- CH3I in Pnma: r²SCAN+rVV10 formation energy -0.11 eV/atom
- a-SiO2/NbOs interface: r²SCAN with HSE06 band edges (remark: a learned potential made the glass; doubtful) hole barrier 5.465 eV
- Ni2GaS3 in Cm, Imm2 order: PBEsol+DMFT largest lasting moment of a d shell in the paramagnet 0.340 μB, largest instantaneous moment of a d shell 1.090 μB, mass enhancement of the quasiparticles 1.822
- K2Se2 in P-62m: r²SCAN+rVV10 nearest neighbours (Se–Se) 2.41 Å, nearest neighbours (K–Se) 3.27 Å